Computed values

When AgVO(AsO4) (#14) is calculated with r2SCAN+U, the energy above the ground-state hull is 0.0 meV per atom and the mass per unit volume is 5.35 g/cm3.
When p-type transport in calcium peroxide (CaO2) (#15) is calculated with r2SCAN + spin-orbit coupling, the (S²σ/τ)_max at T = 300 K is 24 ×10¹⁰ W/(m K² s), the (S²σ/τ)_max at T = 600 K is 38 ×10¹⁰ W/(m K² s) and the (S²σ/τ)_max at T = 900 K is 42 ×10¹⁰ W/(m K² s).
We ran HSE06 on Sr4SnS5 (I4/m) and found that its formation energy is -1.9 eV/atom.
We ran r2SCAN on Y2ZrAg (#123) and found that its Fermi-level DOS projected onto Y 4d orbitals (per eV per Y atom) is 0.77, its Fermi-level DOS projected onto Zr 4d orbitals (per eV per Zr atom) is 1.02 and its Fermi-level DOS projected onto Ag 4d orbitals (per eV per Ag atom) is 0.034.
We ran r2SCAN on FeMo2S4 (C2/c) and found that its separation of the two highest valence bands in the VBM spin channel is 0.05 eV.
When Cl at the Se position in RhPSe (#198) (under the most favorable growth conditions for the defect) is calculated with r2SCAN with HSE06 band edges (remark: further charges may be stable), the energy of defect formation with the Fermi level at the gap centre is 1.31 eV.
We ran r2SCAN on AcH2F6 (#12) and found that its calculated smallest direct band-gap energy E_g,dir is 2.17 eV and its calculated band gap including spin-orbit coupling is 2.05 eV.
We ran r2SCAN+rVV10 on Sr3Bi2O (Cmcm) and found that its Fermi-level DOS including spin-orbit effects is 0.18 per eV per atom.
When Pd8AuGa2 (#12) is calculated with r2SCAN, the 4d-projected electron count per Pd site in the occupied bands is 9.3, the occupied Pd 4d band center relative to the Fermi level is -2.60 eV, the 5d-projected electron count per Au site in the occupied bands is 9.7, the occupied Au 5d band center relative to the Fermi level is -4.09 eV, the 4s-projected electron count per Ga site in the occupied bands is 1.1 and the occupied Ga 4s band center relative to the Fermi level is -7.17 eV.
We ran r2SCAN+rVV10 on PbPuBr6 (C2/m) and found that its average Bader volume of Pb is 25.1 Å³, its average Bader volume of Pu is 19.2 Å³ and its average Bader volume of Br is 39.2 Å³.
When KGd(CO3)2 (#15) is calculated with r2SCAN, the closest C–O contact distance is 1.27 Å, the closest Gd–O contact distance is 2.31 Å and the closest K–O contact distance is 2.80 Å.
When Ag2MgSiSe4 (#121) is calculated with r2SCAN+rVV10, the rms vibrational amplitude of silver along a single axis at T = 0 K is 0.058 Å, the rms vibrational amplitude of magnesium along a single axis at T = 0 K is 0.065 Å, the rms vibrational amplitude of silicon along a single axis at T = 0 K is 0.050 Å and the rms vibrational amplitude of selenium along a single axis at T = 0 K is 0.048 Å.
We ran r2SCAN+rVV10 on Cr2Ta2C3 (C2/m) (+3% biaxial strain in the (010) plane) and found that its V/N is 11 Å3/atom.
We ran HSE12s on Y2CSe (#194) and found that its calculated E_g^dir is 1.003 eV.
We ran r2SCAN+rVV10 with HSE06 band edges on interstitial S in Sb2Te2S (R-3m) and found that its zero-phonon line energy E_ZPL for capture of an electron by the defect with charge +2 is 0.25 eV and its Franck–Condon relaxation energy on electron trapping by the +2 charge state is 0.28 eV.
When BaInGa (#187) is calculated with r2SCAN, the CIE 1976 lightness is 64, the redness (a*) is 0.00, the b* coordinate in CIELAB colour space is -16 and the chroma (C*_ab) is 16.
When Pd2TiIn (#194) is calculated with r2SCAN, the λ_dip (reflectance) is 490 nm and the reflectance at the dip is 46 %.
We ran r2SCAN+rVV10 on BaAuTe2 (#122) and found that its Drude plasma frequency is 1.21 eV, its root mean square (RMS) electron velocity on the Fermi surface is 3.09 ×10⁵ m/s, its λ × ρ_0 is 121 ×10⁻¹⁶ Ω m², its plasma frequency along the direction where it is lowest is 0.51 eV, its ħω_p (max) is 1.44 eV and its best-axis ρλ is 89.3 ×10⁻¹⁶ Ω m².
We ran r2SCAN+rVV10 on glassy Si0.63Mg0.37O1.63 (remark: a learned potential made the glass) and found that its mean Born effective charge of magnesium is 2.03 e, its mean Born effective charge of oxygen is -1.66 e and its mean Born effective charge of silicon is 3.11 e.
When AgInSn (#46) is calculated with r2SCAN, the ρλ product along the least favorable axis is 11.8 ×10⁻¹⁶ Ω m².
When Rb2IrCl6 (Fm-3m) is calculated with r2SCAN+rVV10, the total spin moment (SOC included) is 0.54 μB per formula unit.
We ran r2SCAN+rVV10 on Cm2Sb (#139) and found that its electronic DOS at the Fermi energy is 0.63 per eV per atom.
When YCoAl3 (#62) is calculated with r2SCAN, the second-order elastic constant C44 is 84.8 GPa, the second-order elastic constant C55 is 42.9 GPa and the second-order elastic constant C66 is 76.9 GPa.
When Tl6PbCd9Te6F14 (#119) is calculated with HSE06, the calculated energy gap is 1.9 eV.
When Pd2In2Sn (Pmmn) is calculated with r2SCAN, the C_abs/V of a small sphere in water (400–700 nm) is 16 μm²/μm³ and the C_abs/V of a small sphere in water (700–1350 nm) is 4.4 μm²/μm³.
When tetragonal ZnF2(101) grown on tetragonal InPS4(100) is calculated with r2SCAN+rVV10, the work of interfacial separation is 0.590 J/m^2, the shortest film–substrate distance is 2.06 Å and the interfacial dipole is -0.167 eV.
We ran CAM-B3LYP on rutile (titanium dioxide) (structure relaxed at the r²SCAN level) and found that its calculated smallest direct band-gap energy E_g,dir is 6.50 eV. In the lab, it shows a smallest direct gap of 3.2 eV (rutile).
We ran PBEsol+DMFT at 600 K with U = 7.9 eV and a fixed double counting, paramagnetic on Co9Si (R-3m) (u: 7.9, double counting: fixed, bands: pbesol, kelvin: 600) and found that its PM-state E_gap (DMFT) is 0.0 eV, its DMFT mass renormalization is 4.01, its Sommerfeld coefficient γ per formula unit from DMFT is 397.7 mJ/(mol K²), its max. long-lived local moment m_z (DMFT, PM phase) is 1.46 Bohr magnetons and its largest instantaneous local magnetic moment along one axis from DMFT is 1.81 Bohr magnetons.
We ran HSE06 on GeSiC (#44) and found that its lowest zone-center optical phonon frequency (negative if imaginary) is 133.5 cm⁻¹.
When C13H17NO2Se (#2) is calculated with r2SCAN+rVV10, the V_zz(N) is -6.34 ×10²¹ V/m², the nitrogen electric field gradient (EFG) asymmetry parameter is 0.35, the N quadrupolar coupling constant C_Q (absolute value) is 3.13 MHz, the max. NQR freq. (N) is 2.63 MHz, the V_zz(Se) is -45.5 ×10²¹ V/m² and the selenium electric field gradient (EFG) asymmetry parameter is 1.
When HfTa2WO10 (#99) (under +3.6% shear between [110] and [001]) is calculated with HSE06 (remark: without LO-TO splitting), the maximum zone-center phonon frequency (no LO-TO splitting) is 1049 cm⁻¹.
We ran r2SCAN with HSE06 band edges on Sn at the Bi position in BaBi2B4O10 (#14) (crystallographic site 4e, x/a = 0.27, y/b = 0.65, z/c = 0.63) and found that its emission linewidth at 300 K for hole capture by the -1 charge state is 0.69 eV.